Ta2Co3NiSi6 (R3m), at 9 GPa | r²SCAN | ΔV/V -4.254 %